73.6SnO2·22.8MgO·3.6Ga2O3 glass; r2SCAN+rVV10 (remark: a learned potential made the glass); vibrational entropy (300 K): 2.29 k_B per atom; zero-point energy (ZPE): 69.4 meV/atom